DFT results

* In2CoNi9 in P4/mmm: PBEsol+DMFT electronic heat capacity coefficient γ 142.3 mJ/(mol K²)
* monoclinic FeNi2Te4 in C2/m, #12, (100) plane strained biaxially by -1%: PBEsol+DMFT electronic heat capacity coefficient γ 17.941 mJ/(mol K²)
* rhombohedral FeCo5Pd in R3m, #160, -0.8% uniaxial deformation along [11-20]: PBEsol+DMFT electronic heat capacity coefficient γ 101.50 mJ/(mol K²)
* rhombohedral CoAg in R-3m, #166, 6 GPa: PBEsol+DMFT electronic heat capacity coefficient γ 72.92 mJ/(mol K²)
* tetragonal Ir10CoNi in I4/mmm, #139: PBEsol+DMFT electronic heat capacity coefficient γ 50.59 mJ/(mol K²)
* tetragonal BaCoNiP2 in I-4m2, #119: PBEsol+DMFT electronic heat capacity coefficient γ 11.885 mJ/(mol K²)
* tetragonal TiNb2Al in P4_2/mmc, #131, constrained to the TiNb2Sn lattice: PBEsol+DMFT electronic heat capacity coefficient γ 16.380 mJ/(mol K²)
* MnB4 in Pnnm, +0.75% uniaxial strain along [001]: PBEsol+DMFT electronic heat capacity coefficient γ 9.520 mJ/(mol K²)
* Ni2AuIn in P4/mmm: PBEsol+DMFT electronic heat capacity coefficient γ 3.448 mJ/(mol K²)
* tetragonal SrRu2GeAs in I4mm, #107: PBEsol+DMFT electronic heat capacity coefficient γ 6.340 mJ/(mol K²)
* tetragonal Ti5TaCo4 in P4/mmm, #123: PBEsol+DMFT electronic heat capacity coefficient γ 44.91 mJ/(mol K²)
* tetragonal Co2CuAl in P4/mmm, #123: PBEsol+DMFT electronic heat capacity coefficient γ 36.248 mJ/(mol K²)